Simulation summary

r2SCAN run on Ba₂Zn₄SnGe₃ (barium zinc tin germanide) in No. 115 finished: states at Fermi level with spin-orbit coupling = 0.19 per eV per atom
r2SCAN run on Ni3Pt2Al4 in C2/m finished: states at Fermi level with spin-orbit coupling = 0.30 per eV per atom, cohesive energy with spin-orbit coupling = 5.00 eV/atom
r2SCAN run on CuAuSb (copper gold antimonide) in No. 216 finished: states at Fermi level with spin-orbit coupling = 0.36 per eV per atom
r2SCAN+rVV10 run on CrSnS2 in Cm finished: states at Fermi level with spin-orbit coupling = 0.26 per eV per atom
r2SCAN run on Ba6InSn2 in Immm finished: states at Fermi level with spin-orbit coupling = 0.57 per eV per atom
r2SCAN+rVV10 run on La3Te2S in P-3m1 finished: states at Fermi level with spin-orbit coupling = 0.66 per eV per atom
r2SCAN+rVV10 run on RbAg2IrBr8 in P-1 finished: states at Fermi level with spin-orbit coupling = 0.68 per eV per atom
r2SCAN run on Ba₈Au₃Si₄₃ (barium gold silicide) in No. 155 finished: states at Fermi level with spin-orbit coupling = 0.37 per eV per atom
r2SCAN run on V₂Ni₅Pt₂ intermetallic in No. 2 finished: states at Fermi level with spin-orbit coupling = 0.92 per eV per atom, cohesive energy with spin-orbit coupling = 4.96 eV/atom
r2SCAN run on LaScCu₂Sn₂ intermetallic in No. 164 finished: states at Fermi level with spin-orbit coupling = 0.35 per eV per atom
r2SCAN run on Ca8Pt2Ag in Cm finished: states at Fermi level with spin-orbit coupling = 0.72 per eV per atom
r2SCAN run on ScHf₂N₂ (scandium hafnium nitride) in No. 71 finished: states at Fermi level with spin-orbit coupling = 0.47 per eV per atom, cohesive energy with spin-orbit coupling = 6.72 eV/atom
r2SCAN run on Sc₆Sn₂O (scandium tin oxide) in No. 225 finished: states at Fermi level with spin-orbit coupling = 0.52 per eV per atom
r2SCAN run on Sr2Rh4AgSn3 in P-4m2 finished: states at Fermi level with spin-orbit coupling = 0.40 per eV per atom
r2SCAN run on Mn₄AuGaC₂ (manganese gold gallium carbide) in No. 187 finished: states at Fermi level with spin-orbit coupling = 0.15 per eV per atom
r2SCAN run on Ta₇Cr₆ intermetallic in No. 166 finished: states at Fermi level with spin-orbit coupling = 0.86 per eV per atom, cohesive energy with spin-orbit coupling = 5.58 eV/atom